With r2SCAN+rVV10, we obtain for the (001) surface of LaSF in P4/nmm a surface electron affinity at the semilocal level of 4.78 eV and a surface ionization energy (IE) calculated with a semilocal XC functional of 6.60 eV.